First-principles data

tiemannite (HgSe) was studied in DFT-LDA, where its unit cell volume (Z = 4) equals 225.2 Å³.
InGa$_{4}$Sb$_{5}$ (I-4m2) was studied in PBE+D3, where its volume of the conventional unit cell equals 619.5 Å³ and its number of formula units Z equals 2.
Within PET-OMat-S (machine-learned potential), WRuCo$_{2}$ (I-4m2) is found to have a volume of the conventional unit cell (Z = 2) of 101.9 Å³.
Within DFT-LDA, Hf$_{2}$Ti$_{7}$ (Amm2) is found to have a cell volume of 305.7 Å³ and a number of atoms in the cell of 18.
Within r²SCAN, ordered Cd$_{0.75}$Hg$_{0.25}$Se$_{0.5}$S$_{0.25}$Te$_{0.25}$ (Cm) is found to have a unit-cell volume (16 atoms) of 473.0 Å³.
Within HSE, CaLaAl$_{2}$Si$_{2}$ (P-3m1) is found to have a unit-cell volume of 135.4 Å³ and a number of atoms in the cell of 6.
Within GGA-PBEsol, SrLaVO$_{4}$ (Cmcm) is found to have a unit cell volume (28 atoms) of 365.8 Å³.
AlGa$_{3}$N$_{4}$ (P3m1) was studied in PET-OMat-S+D3(BJ) (machine-learned potential), where its conventional cell volume equals 89.85 Å³, its number of formula units Z equals 1 and its volume per atom equals 11.23 Å³.
Fe$_{2}$O$_{3}$ (R-3c) was studied in rigid-ion Morse (force field), where its unit cell volume (hexagonal axes, 30 atoms) equals 285.1 Å³.
AgCoBr$_{3}$ (R3c) was studied in r²SCAN+rVV10, where its unit cell volume (hexagonal axes) equals 707.7 Å³ and its number of formula units Z equals 6.
AuBiIn (F-43m) was studied in rSCAN, where its unit cell volume (12 atoms) equals 321.2 Å³.
Within GGA-PBE, CsBiF$_{6}$ (Fm-3m) is found to have a volume of the conventional unit cell of 1028 Å³, a number of formula units Z of 4 and a volume per atom of 32.14 Å³.
VTaC (R3m) was studied in r²SCAN, where its unit cell volume (hexagonal axes, Z = 3) equals 112.3 Å³ and its volume per atom equals 12.48 Å³.
Within PET-OMat-S (machine-learned potential), ordered HgS$_{0.6}$Te$_{0.4}$ (I-4m2) is found to have a unit cell volume of 614.3 Å³, a number of atoms in the cell of 20 and a volume per atom of 30.71 Å³.
Tb$_{2}$Cu$_{2}$Te (P-6m2) was studied in r²SCAN, where its unit cell volume (Z = 1) equals 116.1 Å³.
Within GGA-PBEsol, SrAg$_{5}$ (P6/mmm) is found to have a unit-cell volume (Z = 1) of 125.1 Å³.
Within r²SCAN, TiNi$_{3}$Si$_{2}$ (C2/m) is found to have a unit-cell volume (Z = 6) of 443.1 Å³.
Within r²SCAN+rVV10, Ce$_{2}$PBr$_{2}$ (P-3m1) is found to have a cell volume V of 151.8 Å³ and a number of formula units Z of 1.
Within r²SCAN, Cs$_{2}$Ce(BO$_{3}$)$_{2}$ (R-3m) is found to have a unit cell volume (hexagonal axes) of 554.7 Å³ and a number of atoms in the cell of 33.
YbNi$_{4}$Si (Cmmm) was studied in GGA-PBEsol, where its unit cell volume (Z = 2) equals 156.0 Å³.
Within r²SCAN, YSi$_{3}$ (I4/mmm) is found to have a unit cell volume of 565.1 Å³ and a number of atoms in the cell of 32.
Gd$_{3}$Bi$_{5}$O$_{12}$ (I-43m) was studied in r²SCAN, where its unit cell volume (Z = 4) equals 1359 Å³.
InB$_{6}$P$_{2}$Sb$_{5}$ (R3m) was studied in GGA-PBEsol, where its unit-cell volume (hexagonal axes, 42 atoms) equals 755.6 Å³.
Within r²SCAN, CaNi$_{2}$Zn$_{3}$ (P6/mmm) is found to have a unit cell volume of 92.22 Å³ and a number of formula units Z of 1.